- SrGeO₃ [P1̄]: an estimate of Ce³⁺'s light (r2SCAN+U ΔSCF and a learned potential's force constants, scaled to measurement) estimated energy of Ce³⁺'s 5d-4f emission 3.21 eV
- SrMgP3O2N5 [P21/c], Al on Mg's site: HSE (remark: further charges may be stable) transition level above valence band (+1/0) 4.90 eV, transition level below conduction band (+1/0) 0.72 eV, transition level above valence band (0/-1) 4.98 eV, transition level below conduction band (0/-1) 0.63 eV